Computed values

With linear response in r2SCAN, we obtain for Ir₄SrB₄ (P4₂/n, No. 86) an electron-phonon coupling λ in r2SCAN of 0.63.